Calculated properties

orthorhombic Cu2SnTe3 (010) on stannite-type Cu2CdGeTe4 (103), fit 2; r2SCAN+rVV10 (remark: this method failed a lab check: work of separation); interface separation energy 0.392 J/m²
hexagonal Sc5Ge3 (10-10) on orthorhombic TiGe2 (111), fit 2; r2SCAN+rVV10; interface separation energy 2.70 J/m²; shortest interfacial contact distance 2.43 Å; work function of Sc5Ge3 minus that of TiGe2 -1.15 eV